KAg2PS4 (I-42m) was studied in r²SCAN, where its strongest IR peak position equals 522 cm-1, its integrated intensity of the strongest infrared absorption band equals 988 km/mol, its total IR intensity equals 2213 km/mol and its maximum polar-mode LO frequency ωLO equals 546 cm-1.
Y2CaSr (P4mm) was studied in r²SCAN, where its ħω_p equals 1.56 eV, its rms Fermi velocity ⟨v_F²⟩^(1/2) equals 2.11 ×10⁵ m/s, its bulk resistivity × electron mean free path equals 46.9 ×10⁻¹⁶ Ω m², its minimum plasma frequency equals 0.87 eV, its largest principal value of ωp equals 1.81 eV and its ρλ product along the best axis equals 35.3 ×10⁻¹⁶ Ω m².
Within MACE-MPA-0 (machine-learned potential), AlAg2BS4 (I-4) is found to have a lowest optical phonon frequency at Γ (imaginary shown as negative) of 42.93 cm-1.
Within r2SCAN+rVV10 and r2SCAN, Sr3BaSb2O (I4mm) is found to have a Raman shift Δν̃ of the most intense peak of 87 cm-1, a percent area of the most intense Raman band of 22, a scattering efficiency of the strongest Raman line of 330 ×10⁻⁹ per cm per sr, a Raman efficiency (total) of 1500 ×10⁻⁹ per cm per sr and an average electronic dielectric constant of 7.38.
ScAcSeO6 (P312) was studied in r²SCAN, where its lowest optical phonon frequency at Γ (imaginary shown as negative) equals 81.04 cm-1, its average high-frequency dielectric constant equals 3.783, its directionally averaged long-wavelength refractive index equals 1.945 and its ne − no equals -0.101.
AgBaF5 (P-1) was studied in r2SCAN with spin–orbit coupling (remark: The undoped crystal's own electrons and holes change the coefficient by 10 μV/K or more up to 10¹⁸ per cm³ at 900 K, and the second set's often at heavier doping and lower temperature too. Those values hang on the gap, and on giving electrons and holes the same relaxation time. r2SCAN usually makes a gap too narrow. HSE06 gives these bands a gap of 2.98 eV), where its σ/τ at zero doping and T = 900 K equals 0.0014 ×10¹⁸ per Ω m s.
Within r²SCAN, PtPd3Ca2Sb4 (P-4m2) is found to have a zz component of the Ca electric-field-gradient tensor in its principal axis system of 0.41 ×10²¹ V/m², a Ca-site field-gradient asymmetry parameter of 0.41, a magnitude of e²qQ/h at the Ca site of 0.400 MHz and a Ca NQR frequency ν_NQR (highest line) of 0.084 MHz.
Ag3PO4 (Pmn21) was studied in r²SCAN, where its C11 equals 111 GPa, its C12 equals 72.9 GPa, its C13 equals 56.6 GPa, its C22 equals 92.0 GPa, its C23 equals 48.8 GPa and its C33 equals 71.2 GPa.
EuZr(BO3)2 (R-3) was studied in r2SCAN shifted to the HSE06 gap, where its static refractive index n(0) equals 1.86, its ε_inf equals 3.47, its refractive index at a wavelength of 589 nm equals 1.96, its Δn(λ → ∞) equals 0.024, its birefringence Δn at 589 nm equals 0.018 and its direct optical absorption onset E_onset at 1 μm⁻¹ equals 2.67 eV.
Within r2SCAN+rVV10, AgLi2Br2Cl (Cmc21) is found to have an energy above the ground-state hull of 61 meV atom⁻¹, a cohesive energy of 3.15 eV atom⁻¹ and a calculated density of 3.57 g cm⁻³.
ZnGaNO (Pmc21) was studied in GGA-PBEsol, where its mean atomic volume equals 11.7 Å³ per atom.
UK2O3S (Immm) was studied in r2SCAN shifted to the HSE06 gap, where its direct optical absorption onset E_onset at 1 μm⁻¹ equals 3.12 eV, its theoretical absorption onset energy minus bandgap equals 0.00 eV, its direct optical absorption onset E_onset at 10 μm⁻¹ equals 3.25 eV, its direct optical absorption coefficient α at λ = 589 nm equals 0.00 per μm and its limiting efficiency of a 0.5-micrometre-thick solar cell based on the direct absorption spectrum equals 3.3 %.